Crystal  Space group  System  Theory  Bulk modulus B [GPa]  experimental value
tetragonal HfTaNbC3  I4mm, tetragonal  -  PET-OMAD-S (machine-learned potential)  269  -
antifluorite lithium sulfide  Fm-3m, cubic  -1.2% (111) biaxial strain  PBEsol  45  unstrained Li2S (Fm-3m): bulk modulus = 52 GPa
cubic Li2PdSb  F-43m, cubic  -  PBEsol  76  -
BeSO4  I-4  +2% biaxial strain in the (001) plane  PBEsol  30  -
FeOs2O6  C2/m  -  r2SCAN+U  232  -
wurtzite aluminum nitride  -  -1.2% strain applied along the [1-100] axis  PBEsol  207  unstrained AlN (P63mc): bulk modulus = 201 GPa
hexagonal Eu3SiO5  P6_3mc, hexagonal  -  r2SCAN  97  -
monoclinic In3GaSe3S  Pm, monoclinic  -  SevenNet-l3i5+D3(BJ) (machine-learned potential)  30  -
hexagonal Hf3Co2RuSn3  P-62m, hexagonal  -  r2SCAN  151  -
orthorhombic LaAu2  Imma, orthorhombic  -  PBE  65  -
rhombohedral lithium bifluoride  R-3m, rhombohedral  -  PET-OMAD-S (machine-learned potential)  50  -
β-mercury sulfide  F-43m, cubic  -  PBEsol  60  HgS (α (cinnabar), P3121): bulk modulus = 19.4 GPa (298 K)
cubic perovskite calcium titanate  -  -  LDA  206  CaTiO3 (perovskite, Pnma): bulk modulus = 177 GPa (adiabatic aggregate value)
trigonal SrGaSnH  P3m1, trigonal  +4.5% strain applied along the [0001] axis  PBEsol  40  -
orthorhombic sodium tungstate  Fddd, orthorhombic  -  r2SCAN  38  -
rhombohedral antimony  R-3m, rhombohedral  under 2 GPa  PBEsol  56  Sb (R-3m) at ambient pressure: bulk modulus = 38.3 GPa (298 K)
orthorhombic BaCu2P4  Fddd, orthorhombic  -  r2SCAN  81  -
K4HgAsP  R3m  -  AM05  18  -
orthorhombic MoFeBe  Cmcm, orthorhombic  -  r2SCAN  205  -
rhombohedral SrHgO2  R-3m, rhombohedral  +1.5% (0001) biaxial strain  PBEsol  57  -
Sn3WO8  Immm  -  PBEsol  162  -
2H-LiTaS2  P63/mmc  -  r2SCAN+rVV10  95  -
hexagonal Ag2CuIn  P-6m2, hexagonal  -  PBEsol  98  -
ThCr2Si2-type LaCo2Si2  -  -  PBEsol  132  -
tetragonal SrCaPCl  P4/mmm, tetragonal  -  PBEsol  44  -
rhombohedral PbC6Cl2  R-3m, rhombohedral  -  r2SCAN+rVV10  68  -
sulvanite-type copper niobium sulfide  -  -  r2SCAN  43  -
perovskite KNiF3  Pm-3m  -  r2SCAN  86  bulk modulus = 83.41 GPa (perovskite, 298 K, isothermal, ultrasonic pulse)
AlB2-type TiB2  P6/mmm  -  PBEsol  265  bulk modulus = 244 GPa
orthorhombic FeRu3Ir4  Cmmm, orthorhombic  -  PBE  301  -
triclinic KVMoO6  P-1, triclinic  -  r2SCAN+rVV10  30  -
trigonal ZrSiC2  P3m1, trigonal  -  PET-MAD-S 1.6 (machine-learned potential)  160  -